Simulation summary

With r2SCAN meta-GGA, we obtain for trigonal Rb$_{2}$Fe$_{4}$O$_{7}$ (No. 162) a density of 5.10 g/cm^3, a decomposition energy (negative if stable) of 30 meV atom⁻¹ and an atomization energy per atom of 4.80 eV per atom.
With r²SCAN+rVV10, we obtain for Cu3PS4 (P63mc) a density of 4.29 g/cm^3, a decomposition energy (negative if stable) of 17 meV atom⁻¹ and an atomization energy per atom of 3.89 eV per atom.
In experiments on MoN (hexagonal), the density is 9.2 g/cm³ (298 K). With r2SCAN meta-GGA, we obtain for δ1-molybdenum mononitride a density of 9.06 g/cm^3, an atomization energy per atom of 5.62 eV per atom and an electronic DOS g(E$_{F}$) of 0.53 per eV per atom.
Calculations on TlMnIO6 (P312) with r²SCAN+U yield a density of 5.76 g/cm^3 and a decomposition energy (negative if stable) of 22 meV atom⁻¹.
Calculations on β-AuSe (C2/m) with r²SCAN+rVV10 yield a density of 10.00 g/cm^3, a decomposition energy (negative if stable) of 30 meV atom⁻¹, an atomization energy per atom of 3.32 eV per atom and an electronic DOS g(E$_{F}$) of 0.14 per eV per atom.
With optB86b-vdW, we obtain for triclinic RuBr$_{2}$Cl$_{6}$ (No. 2) a density of 3.23 g/cm^3.
Calculations on Sc5VC4F4 (P3m1) with r²SCAN+rVV10 yield a density of 3.98 g/cm^3, an atomization energy per atom of 6.41 eV per atom and an electronic DOS g(E$_{F}$) of 0.122 per eV per atom.
With r²SCAN+rVV10, we obtain for KFeF4 (P21/c) a density of 3.38 g/cm^3, a decomposition energy (negative if stable) of 17 meV atom⁻¹ and an atomization energy per atom of 4.40 eV per atom.
With r2SCAN meta-GGA, we obtain for monoclinic CuCr$_{3}$V$_{2}$S$_{8}$ (No. 8) a density of 4.03 g/cm^3, a decomposition energy (negative if stable) of 45 meV atom⁻¹ and an atomization energy per atom of 4.40 eV per atom.
With r2SCAN meta-GGA, we obtain for orthorhombic NbNiB$_{2}$ (No. 62) a density of 7.52 g/cm^3, a decomposition energy (negative if stable) of -35 meV atom⁻¹, an atomization energy per atom of 6.54 eV per atom and an electronic DOS g(E$_{F}$) of 0.23 per eV per atom.
With r²SCAN+U+rVV10, we obtain for tetragonal Sr$_{2}$CrO$_{3}$Br (No. 129) a density of 5.13 g/cm^3 and a decomposition energy (negative if stable) of -27 meV atom⁻¹.
With r2SCAN meta-GGA, we obtain for UNiBe (Pnma) a density of 11.26 g/cm^3, a decomposition energy (negative if stable) of 220 meV atom⁻¹, an atomization energy per atom of 4.73 eV per atom and an electronic DOS g(E$_{F}$) of 0.32 per eV per atom.
As measured, WO2 (P21/c) has a density of 10.8 g/cm³. With r²SCAN+U, we obtain for monoclinic WO2 (P21/c) a density of 10.46 g/cm^3.
With DFT (PBEsol), we obtain for cubic Heusler LuPt$_{2}$In a density of 15.48 g/cm^3 and an electronic DOS g(E$_{F}$) of 0.42 per eV per atom.
Calculations on HgTaO3 (R-3) with r²SCAN+U yield a density of 6.70 g/cm^3 and a decomposition energy (negative if stable) of 77 meV atom⁻¹.
Calculations on monoclinic CsSnBrCl$_{2}$ (No. 14) with r²SCAN+rVV10 yield a density of 3.86 g/cm^3, a decomposition energy (negative if stable) of 2 meV atom⁻¹ and an atomization energy per atom of 3.27 eV per atom.
Calculations on orthorhombic Ag$_{2}$BaSiTe$_{4}$ (No. 23) with r2SCAN meta-GGA yield a density of 5.72 g/cm^3 and an atomization energy per atom of 3.32 eV per atom.
Experimentally, CoS2 (Pa-3) has a density of 4.8213 g/cm³ (300 K). Calculations on cattierite (cobalt disulphide) with r2SCAN meta-GGA yield a density of 4.84 g/cm^3, a decomposition energy (negative if stable) of -29 meV atom⁻¹, an atomization energy per atom of 4.01 eV per atom and an electronic DOS g(E$_{F}$) of 0.32 per eV per atom.
Calculations on Ra2ZrTe4 (I4/mmm) with r²SCAN+rVV10 yield a density of 6.28 g/cm^3, a decomposition energy (negative if stable) of 59 meV atom⁻¹ and an atomization energy per atom of 4.30 eV per atom.
Calculations on Sr2AlPaO6 (I4/m) with DFT (PBE) yield a density of 6.46 g/cm^3, a decomposition energy (negative if stable) of 3 meV atom⁻¹ and an atomization energy per atom of 6.42 eV per atom.
With r²SCAN+rVV10, we obtain for tetragonal RbMg$_{2}$BiTe (No. 107) a density of 4.62 g/cm^3, a decomposition energy (negative if stable) of -12 meV atom⁻¹ and an atomization energy per atom of 2.72 eV per atom.
Calculations on trigonal AlScMg2S5 (P-3m1, #164) with r2SCAN meta-GGA yield a density of 2.57 g/cm^3, a decomposition energy (negative if stable) of 38 meV atom⁻¹ and an atomization energy per atom of 4.55 eV per atom.
Calculations on ZrIr2B2 (P31) with r2SCAN meta-GGA yield a density of 13.60 g/cm^3 and an atomization energy per atom of 7.20 eV per atom.
Calculations on orthorhombic Ca$_{3}$LaCu (No. 63) with r2SCAN meta-GGA yield a density of 2.96 g/cm^3, a decomposition energy (negative if stable) of 18 meV atom⁻¹, an atomization energy per atom of 2.86 eV per atom and an electronic DOS g(E$_{F}$) of 1.00 per eV per atom.